[r2SCAN] NbRu6Si5 (Cmmm): ρ = 8.940 g/cm3, average nearest-neighbor distance = 2.530 angstrom, cell parameter a = 4.171 angstrom, cell parameter along the b axis = 12.52 angstrom, c-axis lattice parameter = 5.973 angstrom, ⟨dNN⟩ (Nb site, 14-fold coordination) = 2.762 angstrom